Computed values

Formula & Symmetry & Case & Theory & Smaller of the magnetic-ion shares of the valence and conduction band edge states in DMFT, taken as 0 when no gap exists or a wide band sets it [%] \\
\hline
Fe5Si3 & P63/mcm & double counting: fixed, bands: pbesol, kelvin: 600 & PBEsol+DMFT at 600 K with a fixed double counting & 0.00 \\